Computed values

TlGaSe2 (space group I4/mcm)
functional: HSE06 with spin–orbit coupling
intrinsic electrical conductivity divided by the relaxation time at 600 K: 0.0040 ×10¹⁸ per Ω m s
intrinsic electrical conductivity divided by the relaxation time at 900 K: 0.073 ×10¹⁸ per Ω m s

α-CoI2 (space group P-3m1)
functional: r2SCAN+U+rVV10
magnetic moment per atom: 0.00 μB per atom

monoclinic C10H8I2N2Pt (space group C2/c, monoclinic), at 6 GPa
functional: optB88-vdW
remark: doubtful
electron effective mass m*: 2.48 m_e

rhombohedral CsLaO2 (space group R-3m, rhombohedral)
functional: r2SCAN
cell volume per atom: 21.2 Å³ per atom